Task: estimate the PBE+U result for Li5VNi4O10 in #166.
Answer: unit cell volume (hexagonal axes, 60 atoms) 532.8 Å³

Q: What does MACE-MPA-0 (machine-learned potential) give for ZrSiO4 in #65?
A: The unit cell volume is 126.6 Å³, the number of atoms in the cell is 12 and the volume per atom is 10.55 Å³.

Q: What does HSEsol give for In27BiAs26 in #216?
A: The unit cell volume (Z = 4) is 6031 Å³.

Task: estimate the r²SCAN result for Hf2BSe in P63/mmc.
Answer: unit cell volume 135.2 Å³, number of atoms in the cell 8 and volume per atom 16.90 Å³

Task: estimate the r²SCAN result for Ra2ScTaO6 in #225.
Answer: unit cell volume (40 atoms) 578.8 Å³

Q: What does r²SCAN+SOC give for Mg2LaZn2 in #139?
A: The unit cell volume is 229.6 Å³, the number of formula units Z is 2 and the volume per atom is 22.96 Å³.

Task: estimate the PET-MAD-S 1.6 (machine-learned potential) result for Zr2WSi2 in P4/mbm.
Answer: unit cell volume 169.4 Å³ and number of formula units Z 2

Task: estimate the r²SCAN result for kesterite Ag2ZnGeS4.
Answer: unit cell volume (Z = 2) 343.5 Å³ and volume per atom 21.47 Å³

Q: What does HSE06 give for HgGa4P4Te in R3m?
A: The unit cell volume (hexagonal axes, 30 atoms) is 681.4 Å³.

Q: What does r²SCAN+U give for ferberite (FeWO4) in #13?
A: The unit cell volume (Z = 2) is 135.2 Å³.

Q: What does MS-PBEl give for lonsdaleite Ge?
A: The unit cell volume (4 atoms) is 92.68 Å³.

Q: What does PBEsol give for BaCaTi2O6 in P4/mmm?
A: The unit cell volume is 119.4 Å³ and the number of atoms in the cell is 10.

Q: What does PET-OMAD-S (machine-learned potential) give for AgZnTe2 in #43?
A: The unit cell volume (32 atoms) is 926.6 Å³ and the volume per atom is 28.96 Å³.

Q: What does SevenNet-0 (machine-learned potential) give for Sc4SnSiS2 in #119?
A: The unit cell volume (16 atoms) is 331.7 Å³.

Task: estimate the vdW-DF3-opt1 result for VPd in P2/m.
Answer: unit cell volume 27.48 Å³, number of atoms in the cell 2 and volume per atom 13.74 Å³

Q: What does r²SCAN+D3(BJ)-ATM give for Nb8Au in #139?
A: The unit cell volume is 319.6 Å³ and the number of formula units Z is 2.